{"compound": "amorphous C51H29Si15O5 at 2.197 g/cm³", "method": "r2SCAN+rVV10", "remark": "a learned potential made the glass; this method failed its lab check; its conductivities tend to be low", "diffuson thermal conductivity (Allen-Feldman) at 300 K [W/(m·K)]": 0.951, "thermal diffusivity κ/(ρc) at 300 K [mm²/s]": 0.501}
{"compound": "C13H12Cl2N2OZn", "space_group": "P-1", "method": "r2SCAN+rVV10", "me* at 18° from a [m0]": 8.7, "conduction-band effective mass at 15° from [1−11] [m0]": 19, "conduction-band effective mass at 2° from [1−1−1] [m0]": 45}
{"compound": "Ca₂YS₃", "space_group": "No. 164", "system": "uniaxially strained by -3% along [0001]", "method": "DFT-HSE06", "calculated Eg [eV]": 0.00}
{"compound": "In5GaS8", "space_group": "I-4", "method": "HISS", "mean atomic volume [Å³/atom]": 23.1}